DFT results

Within r²SCAN, BaCu₂GaAl₂ in Cmcm is found to have a field gradient Vzz (Ba) of -10.2 ×10²¹ V/m², a field gradient's asymmetry (Ba) of 0.02, a quadrupole coupling size (Ba) of 58.5 MHz, a highest NQR line (Ba) of 29.2 MHz, a field gradient Vzz (Cu) of -1.66 ×10²¹ V/m² and a field gradient's asymmetry (Cu) of 0.54. Pu₆VO₁₂ in P1̄ was studied in r2SCAN+U, where its field gradient Vzz (V) equals -6.48 ×10²¹ V/m², its field gradient's asymmetry (V) equals 0.72, its quadrupole coupling size (V) equals 8.15 MHz and its highest NQR line (V) equals 1.65 MHz.